| Compound | Symmetry | Method | Remark | Result |
|---|---|---|---|---|
| CeCuAgIn | F-43m | r²SCAN | - | volume of the conventional unit cell (Z = 4) 337.3 Å³ |
| MgIn2GeN4 | I-42m, no. 121 | HSE06 | - | conventional cell volume (Z = 2) 216.2 Å³ |
| WNb2S2Se4 | P3m1, no. 156 | r2SCAN+rVV10 | - | unit cell volume (9 atoms) 186.0 Å³ |
| CuBeGaSe3 | Cm, no. 8 | HSE06+D3 | - | unit cell volume (12 atoms) 233.5 Å³; volume per atom 19.46 Å³ |
| Sr4GaTi2RuO12 | C2/m, no. 12 | r2SCAN+U | - | unit cell volume (40 atoms) 477.6 Å³; volume per atom 11.94 Å³ |
| Ba2Au6Tl3In3 | Pm | optB88-vdW | - | unit cell volume (14 atoms) 371.3 Å³; volume per atom 26.52 Å³ |
| TaCu5 | C2/m, no. 12 | MACE-MPA-0 (machine-learned potential) | - | volume of the unit cell (Z = 2) 156.7 Å³ |
| WTi2Se6 | P-31m | TM | - | unit cell volume 191.8 Å³; number of formula units Z 1 |
| LiO3Br | R3m | PBE+D3 | - | cell volume V (hexagonal axes) 241.7 Å³; number of formula units Z 3 |
| SnGeSe2 | P4/mmm | SCAN | - | volume of the unit cell 98.72 Å³; number of formula units Z 1 |
| K2Ba2USe6 | C2/m, no. 12 | r2SCAN+rVV10 | - | unit cell volume (22 atoms) 780.3 Å³ |
| platinum tetrafluoride | Fdd2, no. 43 | optB88-vdW | doubtful: it relaxed to a cell whose proportions differ from the given one's by over 8% | unit-cell volume (40 atoms) 503.4 Å³ |
| TaVCr2Co2 | Amm2 | GGA-PBE | - | volume of the unit cell 301.9 Å³; number of formula units Z 4 |
| Ni3ZnAg2Cu9 | Cm, no. 8 | PET-OMat-S (machine-learned potential) | - | unit cell volume 376.4 Å³; number of formula units Z 2; volume per atom 12.54 Å³ |
| AuCuSn2 | P3m1 | r²SCAN | - | unit cell volume 248.9 Å³; number of atoms in the cell 12 |
| Pb2HgS3 | Immm, no. 71 | GGA-PBE | - | volume of the conventional unit cell (12 atoms) 303.1 Å³ |